MgPd$_3$Al$_9$ (#12); r2SCAN; maximum ρλ over the transport axes 23.9 ×10⁻¹⁶ Ω m²
Re$_2$VS$_4$Se$_2$ (#156); rev-vdW-DF2; ρ 6.803 g/cc; mean nearest-neighbour distance 2.427 Å; cell parameter a 3.277 Å; lattice parameter c 18.62 Å; average nearest-neighbor distance at the 6-coordinate Re site 2.401 Å
2D heterostructure MoSeTe/MoTe$_2$; r²SCAN+rVV10; binding energy per unit area 17.1 meV/Å^2; interfacial distance 3.92 Å; interfacial dipole step ΔV -0.0443 eV
Lu6WO12 (R-3); r2SCAN; ρ 9.76 g/cc; signed distance to the hull of all other phases (positive above) -10 meV per atom; cohesive energy 7.18 eV/atom
AlAs(110) (F-43m) on KDyS$_2$(10-14) (R-3m); r²SCAN+rVV10 with HSE06 band edges (remark: 4f levels left out); VBM of AlAs relative to KDyS$_2$ 1.10 eV; CBM of AlAs relative to KDyS$_2$ -0.0768 eV
In$_2$SiTe (#122); r²SCAN+rVV10; effective mass of electrons 0.07 m_e
ScNi (Pm-3m), (221) surface, no spin; PBEsol; surface energy σ 1.67 J m-2
Pd$_8$Zn$_2$Se (#123); r2SCAN; heat of formation -0.33 eV/atom